Calculated properties

Rh6 Sc1 Sn4 in #187 by r2SCAN => ρ_calc 9.66 g/cm³
Ag1 Cu1 Ge1 Se3 in #9, point defect Va_Ag, at the defect's most favorable μ limit by r²SCAN with HSE06 band edges => midgap formation energy 0.54 eV